Calculated properties

formula	space group	case	method	remark	result
Y<sub>2</sub>ZnGe	P2<sub>1</sub>/m, No. 11	-	r2SCAN	-	avg. Bader charge (Y) 1.57 e; avg. Bader charge (Zn) -1.30 e; avg. Bader charge (Ge) -1.84 e
BaGeTeO6	P312	Cr on Te's site	HSE06	-	charge-state transition level (-2/-4) referenced to the VBM 4.71 eV; charge-state transition level (-2/-4) under the CBM 0.31 eV
Li<sub>6</sub>FeBr<sub>6</sub>Cl<sub>2</sub>	I4/mmm, No. 139	-	r2SCAN+U	-	average volume of lithium atoms by Bader partitioning 3.9 Å³; average volume of iron atoms by Bader partitioning 11.7 Å³; average volume of bromine atoms by Bader partitioning 35.4 Å³; average volume of chlorine atoms by Bader partitioning 32.8 Å³
La3Mg2Pt2AuIn	Amm2	-	r2SCAN	-	optical dielectric constant (real part, 633 nm) -4.8; imaginary part of the dielectric function at 633 nm 20
Li<sub>4</sub>ZrTiO<sub>6</sub>	C2, No. 5	-	r2SCAN	-	formation energy from the elements -2.89 eV per atom
Mg<sub>3</sub>ZnSe<sub>3</sub>Te	Pm, No. 6	-	HSE06	-	lattice constant a 6.904 Å; lattice constant b 4.269 Å; unit cell dimension c 7.375 Å; crystal density 3.841 g/cm3; mean NN distance 2.550 Å; mean Zn–neighbor distance (4 nearest neighbors) 2.560 Å
PmZn<sub>3</sub>P<sub>3</sub>	P6<sub>3</sub>/mmc, No. 194	-	HSE06	4f levels left out	computed bandgap 0.55 eV
Sm8CoGa3	P63mc	-	r2SCAN	-	closest Sm–Co contact distance 2.72 Å; closest Sm–Ga contact distance 2.99 Å